Computed values

Formula & Space group & Theory & States at the Fermi level per eV per atom of its element (Ti 3d) & States at the Fermi level per eV per atom of its element (Ta 5d) & States at the Fermi level per eV per atom of its element (Sn 5s) & States at the Fermi level per eV per atom of its element (Sn 5p) \\
\hline
TiTa6Sn & Amm2 & r2SCAN meta-GGA & 1.35 & 0.91 & 0.051 & 0.19 \\